Formula	Symmetry	Theory	Result
cubic IrRh₃In₄	Im-3m	r2SCAN+SOC	volume of the unit cell (16 atoms) 264.5 Å³
SrCaSiO4	Cmcm	MACE-MPA-0 (machine-learned potential)	volume of the unit cell 327.5 Å³; number of formula units Z 4; volume per atom 11.70 Å³
monoclinic Ba₄Y₃LuO₁₀	Cm	r2SCAN	volume of the unit cell (Z = 2) 662.4 Å³
monoclinic Co₂GeSi	P2₁/c	WC	volume of the unit cell (16 atoms) 195.1 Å³
tetragonal ThPt₂Al₂	I4/mmm	PBE	volume of the unit cell 195.1 Å³; number of formula units Z 2
tetragonal Cr₃GaN	P-4m2	r2SCAN	volume of the unit cell (5 atoms) 62.70 Å³
tetragonal InAlSb₂	P-4m2	LDA	volume of the unit cell (4 atoms) 124.9 Å³
tetragonal CoNiCu	P4/nmm	PET-OMat-S (machine-learned potential)	volume of the unit cell 66.60 Å³; number of formula units Z 2; volume per atom 11.10 Å³
orthorhombic CoPt₃	Cmmm	PBEsol	volume of the unit cell 112.8 Å³; number of formula units Z 2
trigonal MgCeNi₂P₂	P-3m1	r2SCAN	volume of the unit cell (6 atoms) 93.44 Å³
orthorhombic MoTaW₂	Cmm2	PBEsol	volume of the unit cell (Z = 2) 128.2 Å³
tetragonal PbGe₃	I-42d	PET-OMat-S (machine-learned potential)	volume of the unit cell 452.7 Å³; number of formula units Z 4